First-principles data

Crystal, Symmetry, Method, Result
trigonal magnesium zinc oxide (Mg3ZnO4), No. 156, mBEEF, cell volume 95.10 Å³; number of formula units Z 1
tetragonal intermetallic Nb5Mn, No. 123, PBEsol, cell volume (Z = 1) 97.48 Å³; volume per atom 16.25 Å³
SrY2Te4, C2/m, r2SCAN, cell volume (Z = 2) 523.5 Å³; volume per atom 37.39 Å³
Mg6InSn12, R-3, r2SCAN, "cell volume (hexagonal axes, Z = 3) 1457 Å³"
tetragonal calcium nickel silicide (CaNiSi), No. 129, r2SCAN+rVV10, cell volume (6 atoms) 109.0 Å³
orthorhombic Na4Au2CSe, No. 38, PBE+D3(BJ), cell volume (Z = 2) 316.3 Å³
Dy6Co2Ga, Immm, r2SCAN, cell volume (Z = 4) 866.2 Å³
monoclinic Pb3Hg2Se3Te2, No. 8, PET-OMat-S (machine-learned potential), cell volume (20 atoms) 639.5 Å³